Calculated properties

Within r2SCAN, RbLaW2O8 (rubidium lanthanum tungstate) (space group C2/m) (temp. 600 K) is found to have a phonon frequency below which 50% of the heat is carried of 46 cm-1 and a phonon frequency below which 90% of the heat is carried of 389 cm-1.
Within r2SCAN, Ba3Al2N4 (space group Pnna) (at 300 K) is found to have a phonon frequency below which 50% of the heat is carried of 132 cm-1 and a phonon frequency below which 90% of the heat is carried of 440 cm-1.
Within r²SCAN+U, NdFeO3 (space group Pnma) (at 300 K) is found to have a phonon frequency below which 50% of the heat is carried of 63 cm-1 and a phonon frequency below which 90% of the heat is carried of 219 cm-1.
Within r²SCAN+rVV10, Hg3(BO3)2 (mercury(II) orthoborate) (space group R-3c) (temp. 300 K) is found to have a phonon frequency below which 50% of the heat is carried of 34 cm-1 and a phonon frequency below which 90% of the heat is carried of 178 cm-1.
Within r2SCAN, Pb8ZnB6O18 (space group R-3) (temp. 300 K) is found to have a phonon frequency below which 50% of the heat is carried of 24 cm-1 and a phonon frequency below which 90% of the heat is carried of 191 cm-1.
VFeAsO6 (space group P42nm) (temp. 600 K) was studied in r²SCAN+U, where its phonon frequency below which 50% of the heat is carried equals 101 cm-1 and its phonon frequency below which 90% of the heat is carried equals 274 cm-1.
V4Mn2Ba3O14F2 (space group C2/m) (temp. 300 K) was studied in r²SCAN+U, where its phonon frequency below which 50% of the heat is carried equals 45 cm-1 and its phonon frequency below which 90% of the heat is carried equals 227 cm-1.
ZrSrGe2O7 (space group C2) (temp. 600 K) was studied in r2SCAN, where its phonon frequency below which 50% of the heat is carried equals 91 cm-1 and its phonon frequency below which 90% of the heat is carried equals 330 cm-1.
Te2SeO7 (space group Pmn21) (temp. 300 K) was studied in r²SCAN+rVV10, where its phonon frequency below which 50% of the heat is carried equals 39 cm-1 and its phonon frequency below which 90% of the heat is carried equals 202 cm-1.
AlScCu2O4 (space group P-3m1) (temp. 600 K) was studied in r2SCAN, where its phonon frequency below which 50% of the heat is carried equals 116 cm-1 and its phonon frequency below which 90% of the heat is carried equals 337 cm-1.
Within r2SCAN, FeLa4OS6 (space group Cm) (temp. 600 K) is found to have a phonon frequency below which 50% of the heat is carried of 32 cm-1 and a phonon frequency below which 90% of the heat is carried of 141 cm-1.
Within r2SCAN, Cr3AlMn2S8 (space group R-3m) (temp. 600 K) is found to have a phonon frequency below which 50% of the heat is carried of 62 cm-1 and a phonon frequency below which 90% of the heat is carried of 163 cm-1.